r²SCAN predicts that Ag2SiO3 (No. 19) has an a-axis lattice thermal conductivity at 300 K (r2SCAN, phonon BTE) of 1.98 W m-1 K-1, a κph(300 K) parallel to b from the Peierls–Boltzmann equation at the r²SCAN level of 1.07 W m-1 K-1, a lattice thermal conductivity κL in the c direction at 300 K from the phonon BTE with the r2SCAN functional of 1.39 W m-1 K-1, a mean free path above which phonons carry half of the heat at 300 K (Boltzmann transport, r²SCAN) of 6.5 nm, an average LTC at 300 K excluding isotope scattering, from r2SCAN Boltzmann transport calculations of 1.49 W m-1 K-1 and a 4-phonon to total scattering rate ratio for heat-carrying modes (phonon BTE, r2SCAN, 300 K) of 13.0 %.
r²SCAN predicts that NbPd5P (No. 123) has a nearest-neighbour bond length d(Pd–P) of 2.45 Å and a nearest-neighbour bond length d(Nb–Pd) of 2.79 Å.